DFT results

Calculations on AgMn2InTe4 (I-42m, #121) with r²SCAN+rVV10 yield a cell volume (Z = 2) of 512.3 Å³ and a volume per atom of 32.02 Å³.